Computed values

1. C1 Hf2 N2 V1 (#8): hybrid DFT (HSE06) (remark: doubtful: it includes the strain energy of another functional's geometry) formation energy -0.91 eV per atom
2. BiAsS3 (Pnma), (101) surface, ending in S over AsS and S, from the bulk band edges: r²SCAN+rVV10 surface ionization energy 6.09 eV